Within r²SCAN, ZrGe2SiO8 (Cmm2, No. 35) is found to have a unit cell volume (24 atoms) of 235.0 Å³.
ZrMoCN (P3m1) was studied in PET-MAD-S 1.6 (machine-learned potential), where its unit cell volume (4 atoms) equals 44.22 Å³.
Within r²SCAN, LaAg6Zn2 (P4/mmm, No. 123) is found to have a unit-cell volume (9 atoms) of 173.0 Å³ and a volume per atom of 19.22 Å³.
Within HSE06, Rb2Hg3Sn2S8 (P-1) (remark: doubtful: it relaxed to a cell whose proportions differ from the given one's by over 8%) is found to have a unit cell volume (Z = 1) of 472.2 Å³.
rhombohedral YOCl was studied in r2SCAN+rVV10, where its cell volume V (hexagonal axes, Z = 6) equals 345.8 Å³.
Within r²SCAN, Pt5Cu6Zn (Immm, No. 71) is found to have a conventional cell volume (24 atoms) of 319.5 Å³.
Within HSE06, GeRu2O6 (P-31m, No. 162) (remark: doubtful) is found to have a cell volume V (Z = 1) of 88.29 Å³ and a volume per atom of 9.809 Å³.
Within PET-MAD-S 1.6 (machine-learned potential), HfNF (P-1, No. 2) is found to have a conventional cell volume of 162.2 Å³ and a number of atoms in the cell of 12.
SbS2 (C2/m, No. 12) was studied in PBEsol+D3(BJ), where its conventional cell volume equals 250.5 Å³ and its number of formula units Z equals 4.
Co4Ni5 (I4/mmm, No. 139) was studied in r²SCAN, where its volume of the unit cell (18 atoms) equals 190.4 Å³ and its volume per atom equals 10.58 Å³.
Sn2SiGeTe8 (Pmmm) was studied in MACE-MPA-0 (machine-learned potential) (remark: doubtful: it relaxed to a cell whose proportions differ from the given one's by over 8%), where its unit-cell volume equals 397.7 Å³, its number of atoms in the cell equals 12 and its volume per atom equals 33.14 Å³.
Within r²SCAN, Y3NiZn3 (Imm2, No. 44) is found to have a unit-cell volume of 298.9 Å³, a number of formula units Z of 2 and a volume per atom of 21.35 Å³.
Within r²SCAN, Ra2FeO4 (C2/m) is found to have a cell volume V (28 atoms) of 516.0 Å³.
Mg2ZnTe3 (Cmc2_1, No. 36) was studied in HSE06, where its unit cell volume equals 771.8 Å³ and its number of formula units Z equals 4.
Within r²SCAN, La4Co3RuSi4 (P-4m2) is found to have a cell volume V of 246.2 Å³ and a number of formula units Z of 1.
alpha-GeTe (R3m, No. 160) was studied in LDA, where its unit cell volume (hexagonal axes) equals 153.9 Å³ and its number of formula units Z equals 3.